{"formula": "trigonal Ni7Fe2", "sg": "P-31m", "xc": "EAM (force field)", "unit cell volume [Å³]": 95.66, "number of atoms in the cell": 9}
{"formula": "cubic RhAcSi", "sg": "P213", "xc": "r²SCAN", "unit cell volume [Å³]": 277.7, "number of formula units Z": 4}
{"formula": "tetragonal ordered Hf0.5Zr0.5Ni6Sb", "sg": "I4/mmm", "xc": "SevenNet-l3i5 (machine-learned potential)", "unit cell volume [Å³]": 413.4, "number of atoms in the cell": 32, "volume per atom [Å³]": 12.92}
{"formula": "rhombohedral Al3Ga2N3P2", "sg": "R3m", "xc": "r²SCAN+SOC", "unit cell volume (hexagonal axes, 30 atoms) [Å³]": 426.3}
{"formula": "rhombohedral MgSnF6 (magnesium hexafluorostannate)", "sg": "R-3", "xc": "r²SCAN+rVV10", "unit cell volume (hexagonal axes, Z = 3) [Å³]": 304.3}
{"formula": "InScN2", "sg": "P-3m1", "xc": "r²SCAN", "unit cell volume [Å³]": 112.5, "number of formula units Z": 2}
{"formula": "rhombohedral BiNbLi2O6", "sg": "R-3", "xc": "GGA-PBE", "unit cell volume (hexagonal axes) [Å³]": 347.9, "number of atoms in the cell": 30}
{"formula": "tetragonal CdRb2Cl2Br2", "sg": "I4/mmm", "xc": "r²SCAN", "unit cell volume (14 atoms) [Å³]": 467.5}